Calculated properties

hexagonal TaAl (No. 187) / MACE-MPA-0 (machine-learned potential) / unit cell volume: 33.85 Å³ / number of atoms in the cell: 2
Rb3TlV2O8 (P-3m1) / r2SCAN meta-GGA / unit cell volume: 239.8 Å³ / number of formula units Z: 1
orthorhombic ordered Hf0.5Ti0.5O2 (No. 35) / r2SCAN meta-GGA / unit cell volume (12 atoms): 139.2 Å³ / volume per atom: 11.60 Å³
tetragonal SrCoRuGe2 (No. 119) / HISS / unit cell volume (10 atoms): 182.0 Å³